Simulation summary

B$_3$NTa$_3$ in Cmcm; r2SCAN; calculated band gap: 0.00 eV
Br$_9$Cs$_5$Nb$_2$S$_4$ in Immm; r2SCAN+rVV10; highest phonon frequency: 589 cm-1; mean phonon frequency: 136 cm-1; Debye temperature of the mean phonon frequency: 262 K; widest phonon gap: 231 cm-1; zero point energy: 25.4 meV/atom; isochoric specific heat at 298 K: 0.278 J/(g K)
monoclinic hafnia in P2$_1$/c, defect pair of an Al-on-Hf substitution and a Li interstitial (Al$_{\mathrm{Hf}}$–Li$_{\mathrm{i}}$); PBE0; binding energy (positive if they attract) (Al_Hf(0) + Li_i(+1) → Al_Hf–Li_i(+1)): 0.94 eV; binding energy (positive if they attract) (Al_Hf(-1) + Li_i(+1) → Al_Hf–Li_i(0)): 1.16 eV
AgHg2AlTe4 in I-42m, (001) surface, ending in half a plane of Hg over 2 Te; r2SCAN+rVV10; outer atoms move out from slab middle (Hg): -1.42 Å
BiLuO$_3$ in R3c; r2SCAN; largest Pockels coefficient: 19.3 pm/V; largest n3r: 215 pm/V; largest n3r over the permittivity along the field: 8.34 pm/V
Ca$_2$GeSb$_2$ in Cmc2$_1$; PBEsol; volume: 28.1 Å³ per atom
As$_5$O$_9$Rb$_3$ in P31m; r2SCAN; energy above hull: 7 meV/atom; cohesive energy: 4.00 eV/atom; density: 3.63 g/cm³
Br$_2$CLu$_2$ in R$\bar{3}$m; r2SCAN+rVV10; electron effective mass: 0.50 electron masses
Im-3m Nb(100) on C2/m In2Ge2O7(010), fit 2; r2SCAN+rVV10 (remark: this method failed a lab check: work of separation); work of separation: 2.96 J/m²
B$_6$Mn$_2$Sc in Immm; r2SCAN; volume: 8.7 Å³ per atom
orthorhombic lanthanum scandate in Pnma; r2SCAN; elastic constant (C44): 89.9 GPa; elastic constant (C55): 84.3 GPa; elastic constant (C66): 99.8 GPa
IrMgPtZn in F$\bar{4}$3m; r2SCAN; permittivity at 633 nm (ε1): -7.7; permittivity at 633 nm (ε2): 19
HfVCo in Amm2; r2SCAN; mean Bader charge (Hf): 1.21 e; mean Bader charge (V): 0.05 e; mean Bader charge (Co): -1.26 e
TaWO5 in C2/c; r2SCAN+U; mean spins with what they induce (W): 1 μB
C$_{12}$H$_{10}$N$_4$ in P2$_1$/c; r2SCAN+rVV10; mean Bader basin volume (C): 10.0 Å³; mean Bader basin volume (H): 6.3 Å³; mean Bader basin volume (N): 15.9 Å³
Ge$_2$SeTe (01$\bar{1}$5) in R3m; r2SCAN; surface energy: 0.22 J/m²
CuRu$_2$Sc$_4$Sn in R$\bar{3}$m; r2SCAN; volume: 17.8 Å³ per atom
Sr2PdAl7 in P-4m2; r2SCAN; quadrupole coupling size (Pd): 31.8 MHz; highest NQR line (Pd): 9.54 MHz
LaRuC2 in Cmcm, +4.5% shear strain between [001] and [100]; PBEsol+DMFT; calculated band gap: 0.00 eV
CsNpRbS$_3$ in C2/c; r2SCAN+rVV10; volume: 35.4 Å³ per atom
Cd$_2$GeP$_4$Sn in I$\bar{4}$, +1.2% biaxial strain in the (100) plane; HSE06; lowest optical phonon at the zone centre (negative if imaginary): 64.95 cm⁻¹
BCaCuRh$_2$ in P4/mmm; r2SCAN; bulk modulus: 149 GPa
B1 barium sulfide, holes; r2SCAN with spin–orbit coupling; highest power factor over relaxation time (300 K): 39 ×10¹⁰ W/(m K² s); highest power factor over relaxation time (600 K): 98 ×10¹⁰ W/(m K² s); highest power factor over relaxation time (900 K): 140 ×10¹⁰ W/(m K² s)
CsCl-type GdZn; r2SCAN; log moment slope with log volume: 0.03; hydrostatic bulk modulus: 61.1 GPa